Q: What does HSEsol give for Cs2AgBiBr6 (space group Fm-3m)?
A: The bulk modulus B is 26 GPa.
Experiment gives Cs2AgBiBr6 (Fm-3m) a bulk modulus of 27.3 GPa.

Q: What does DFT (r2SCAN) give for rhombohedral F6Hg2LiNa (space group R-3, rhombohedral)?
A: The calculated Eg (direct) is 2.61 eV and the calculated band gap with SOC is 2.41 eV.

Q: What does PBEsol+DMFT give for CsCrTe2 (space group R3m) (-1% biaxial strain in the (0001) plane)?
A: The maximum PM-phase persistent d-shell moment is 3.368 μ_B and the largest instantaneous d-shell magnetic moment is 3.567 μ_B.

Task: estimate the HISS result for cubic La3Sb (space group Pm-3m, cubic).
Answer: average DOS within approximately ±0.2 eV of the Fermi level 1.010 states/eV per atom and average vF 4.813 10⁵ m/s

Task: estimate the r²SCAN + spin-orbit coupling result for electrons as charge carriers in hexagonal caesium cadmium bromide (CsCdBr3) (space group P6_3/mmc, hexagonal).
Answer: Seebeck coefficient at 600 K and a carrier concentration of 1e+18 cm⁻³ -453 uV/K, Seebeck coefficient at 600 K and a carrier concentration of 1e+19 cm⁻³ -260 uV/K, Seebeck coefficient at 600 K and a carrier concentration of 1e+20 cm⁻³ -105 uV/K and Seebeck coefficient at 600 K and a carrier concentration of 1e+21 cm⁻³ -63 uV/K

Task: estimate the r²SCAN+rVV10 shifted to the HSE06 gap result for CsKNaBi (space group P-3m1).
Answer: calculated absorption onset energy minus bandgap 0.24 eV, direct absorption edge (α = 10 μm⁻¹) 1.75 eV, optical absorption coefficient for vertical transitions at a wavelength of 589 nm 24 per μm and limiting efficiency of a 0.5-micrometre-thick solar cell based on the direct absorption spectrum 14.1 %

Q: What does DFT (r2SCAN) give for orthorhombic LaNi2Sn (space group Pmma, orthorhombic)?
A: The L* value is 77, the CIELAB a* is -3, the CIELAB b* is 3 and the colour coordinate C* (CIELAB) is 4.

Task: estimate the DFT (r2SCAN) result for trigonal AsBi2PZr4 (space group P-3m1, trigonal).
Answer: elastic tensor component C11 164 GPa, elastic tensor component C12 71.9 GPa, elastic tensor component C13 84.3 GPa, elastic tensor component C33 180 GPa, elastic tensor component C44 98.7 GPa and elastic tensor component C14 -3.5 GPa

Q: What does r²SCAN shifted to the HSE06 gap give for BaCa2MoN4 (space group Pmn21)?
A: The direct absorption edge (α = 1 μm⁻¹) is 3.74 eV, the calculated absorption onset energy minus bandgap is 0.21 eV, the direct absorption edge (α = 10 μm⁻¹) is 3.91 eV, the optical absorption coefficient for vertical transitions at a wavelength of 589 nm is 0.00 per μm and the limiting efficiency of a 0.5-micrometre-thick solar cell based on the direct absorption spectrum is 0.5 %.

Q: What does r²SCAN+U give for monoclinic CdFe4La3O12 (space group Pm, monoclinic)?
A: The minimum iron–oxygen bond distance d_min is 1.95 angstrom, the minimum cadmium–oxygen bond distance d_min is 2.27 angstrom and the minimum lanthanum–oxygen bond distance d_min is 2.39 angstrom.

Q: What does hybrid DFT (HSE06) give for the orthorhombic MoPtTi3(010) surface (space group Cmcm, orthorhombic) (7.9 Å film)?
A: The calculated band gap Eg is 0.0 eV.

Task: estimate the r²SCAN+rVV10 with HSE06 band edges result for a Cu(111) coating on baryte-type BaSO4(001).
Answer: Schottky barrier Φn 4.34 eV